Computed values

With DFT-r2SCAN, we obtain for Ni14CrV in P4/mmm, tetragonal a magnetic polarization J of 0.55 T and a spin polarization of the density of states at the Fermi level of -56 %.